DFT results

LaPaN₂Se in I4mm, No. 107 (temperature: 300) was studied in Boltzmann equation in PET-MAD, on a structure that the potential relaxed and DFT didn't, where its proportion of lattice thermal conductivity due to interband phonon tunnelling at 300 K (Boltzmann transport, machine-learned interatomic potential) equals 2 %, its four-phonon scattering rate normalized to the total rate for heat-carrying phonons at 300 K (BTE with MLP force constants) equals 11 % and its phonon mean-free-path at a normalised accumulated thermal conductivity of 0.5 at 300 K (Peierls–Boltzmann equation, ML interatomic potential) equals 10.6 nm.
K2PtSe2 in Immm (temperature: 300) was studied in Boltzmann equation in PET-MAD, on a structure that the potential relaxed and DFT didn't, where its proportion of lattice thermal conductivity due to interband phonon tunnelling at 300 K (Boltzmann transport, machine-learned interatomic potential) equals 3 %, its four-phonon scattering rate normalized to the total rate for heat-carrying phonons at 300 K (BTE with MLP force constants) equals 12 % and its phonon mean-free-path at a normalised accumulated thermal conductivity of 0.5 at 300 K (Peierls–Boltzmann equation, ML interatomic potential) equals 22.4 nm.
Within Boltzmann equation in PET-MAD, on a structure that the potential relaxed and DFT didn't, KIrS₂ in P6₃/mmc, No. 194 (temperature: 300) is found to have a proportion of lattice thermal conductivity due to interband phonon tunnelling at 300 K (Boltzmann transport, machine-learned interatomic potential) of 0.0 %, a four-phonon scattering rate normalized to the total rate for heat-carrying phonons at 300 K (BTE with MLP force constants) of 14 % and a phonon mean-free-path at a normalised accumulated thermal conductivity of 0.5 at 300 K (Peierls–Boltzmann equation, ML interatomic potential) of 85.4 nm.
Within Boltzmann equation in PET-MAD, on a structure that the potential relaxed and DFT didn't, SrSn₂Se₄ in Ama2, No. 40 (temperature: 300) is found to have a proportion of lattice thermal conductivity due to interband phonon tunnelling at 300 K (Boltzmann transport, machine-learned interatomic potential) of 50 %, a four-phonon scattering rate normalized to the total rate for heat-carrying phonons at 300 K (BTE with MLP force constants) of 12 % and a phonon mean-free-path at a normalised accumulated thermal conductivity of 0.5 at 300 K (Peierls–Boltzmann equation, ML interatomic potential) of 1.8 nm.
RbLuO2 in R-3m (temperature: 300) was studied in Boltzmann equation in PET-MAD, on a structure that the potential relaxed and DFT didn't, where its proportion of lattice thermal conductivity due to interband phonon tunnelling at 300 K (Boltzmann transport, machine-learned interatomic potential) equals 2 %, its four-phonon scattering rate normalized to the total rate for heat-carrying phonons at 300 K (BTE with MLP force constants) equals 13 % and its phonon mean-free-path at a normalised accumulated thermal conductivity of 0.5 at 300 K (Peierls–Boltzmann equation, ML interatomic potential) equals 23.5 nm.
Within Boltzmann equation in PET-MAD, on a structure that the potential relaxed and DFT didn't, Rb₂Pt₃S₄ in Fmmm, No. 69 (temperature: 300) is found to have a proportion of lattice thermal conductivity due to interband phonon tunnelling at 300 K (Boltzmann transport, machine-learned interatomic potential) of 5 %, a four-phonon scattering rate normalized to the total rate for heat-carrying phonons at 300 K (BTE with MLP force constants) of 14 % and a phonon mean-free-path at a normalised accumulated thermal conductivity of 0.5 at 300 K (Peierls–Boltzmann equation, ML interatomic potential) of 10.6 nm.
Within Boltzmann equation in PET-MAD, on a structure that the potential relaxed and DFT didn't, ScSbO₃ in Pnma, No. 62 (temperature: 300) is found to have a proportion of lattice thermal conductivity due to interband phonon tunnelling at 300 K (Boltzmann transport, machine-learned interatomic potential) of 8 %, a four-phonon scattering rate normalized to the total rate for heat-carrying phonons at 300 K (BTE with MLP force constants) of 4 % and a phonon mean-free-path at a normalised accumulated thermal conductivity of 0.5 at 300 K (Peierls–Boltzmann equation, ML interatomic potential) of 24.4 nm.
RbBaP in Pnma, No. 62 (temperature: 300) was studied in Boltzmann equation in PET-MAD, on a structure that the potential relaxed and DFT didn't, where its proportion of lattice thermal conductivity due to interband phonon tunnelling at 300 K (Boltzmann transport, machine-learned interatomic potential) equals 12 %, its four-phonon scattering rate normalized to the total rate for heat-carrying phonons at 300 K (BTE with MLP force constants) equals 16 % and its phonon mean-free-path at a normalised accumulated thermal conductivity of 0.5 at 300 K (Peierls–Boltzmann equation, ML interatomic potential) equals 9.3 nm.